Simulation summary

[r²SCAN with HSE06 band edges] orthorhombic-I HfO2 in Pbca, Er on Hf's site: number of unpaired non-4f electrons (q = +1) = 0.00, number of unpaired non-4f electrons (q = 0) = 1, number of unpaired non-4f electrons (q = -1) = 0.00
[r²SCAN with HSE06 band edges] Ag1 K1 O1 in I4/mmm, neodymium incorporated on the silver sublattice (remark: further charges may be stable): number of unpaired non-4f electrons (q = +2) = 0.00, number of unpaired non-4f electrons (q = +1) = 1, number of unpaired non-4f electrons (q = 0) = 0.00